Calculated properties

DFT-HSE06 predicts that ordered Hf<sub>2</sub>Pt<sub>2</sub>In<sub>0.5</sub>Ga<sub>0.5</sub>Sb (I-4, no. 82) has a unit cell volume (24 atoms) of 495.0 Å³. DFT-r2SCAN predicts that Nb<sub>2</sub>TaO<sub>6</sub> (P4<sub>2</sub>/mnm, no. 136) has a unit cell volume of 213.8 Å³ and a number of atoms in the cell of 18. DFT-HSE06 gives LaBaF<sub>5</sub> (C2/c, no. 15) a unit cell volume of 468.7 Å³ and a number of formula units Z of 4. r²SCAN+U predicts that AgZnFeF6 (P-31c) has a unit cell volume of 247.5 Å³ and a number of atoms in the cell of 18. PBE+D3(BJ) gives ordered AlSe<sub>0.75</sub>S<sub>0.25</sub> (P3m1, no. 156) a unit cell volume (8 atoms) of 190.0 Å³ and a volume per atom of 23.76 Å³. DFT-HSE06 predicts that BaCaAg2TeSF2 (Imm2) has a unit cell volume (Z = 4) of 682.6 Å³. r²SCAN+rVV10 predicts that C<sub>12</sub>H<sub>16</sub>Cl<sub>2</sub>O<sub>2</sub> (P2<sub>1</sub>/c, no. 14) has a unit cell volume of 601.6 Å³ and a number of atoms in the cell of 64. r²SCAN+D3(BJ)-ATM+SOC gives Au<sub>4</sub>RbCs<sub>5</sub>I<sub>2</sub> (C2/m, no. 12) a unit cell volume of 1178 Å³ and a number of formula units Z of 2. HSEsol+SOC predicts that Ta2Sn (P63/mmc) has a unit cell volume (Z = 2) of 110.6 Å³. PET-OMAD-S (machine-learned potential) gives BiLi<sub>3</sub>O<sub>4</sub> (P2/c, no. 13) a unit cell volume (16 atoms) of 163.5 Å³. DFT-r2SCAN predicts that AuZr<sub>2</sub> (I4/mmm, no. 139) has a unit cell volume (6 atoms) of 126.8 Å³. r²SCAN+rVV10 gives RuTa<sub>2</sub>N (P-6m2, no. 187) a unit cell volume of 53.62 Å³, a number of atoms in the cell of 4 and a volume per atom of 13.40 Å³. PBE+D3(BJ) gives BeIBr (Ima2, no. 46) a unit cell volume (12 atoms) of 364.6 Å³. SevenNet-l3i5 (machine-learned potential) predicts that Al<sub>5</sub>Cu<sub>2</sub> (R-3m, no. 166) has a unit cell volume (hexagonal axes) of 309.4 Å³ and a number of atoms in the cell of 21. r²SCAN+U predicts that Fe<sub>2</sub>O<sub>5</sub>As (Pnma, no. 62) has a unit cell volume (32 atoms) of 389.4 Å³. DFT-r2SCAN predicts that TaW (Imma) has a unit cell volume (Z = 4) of 134.7 Å³.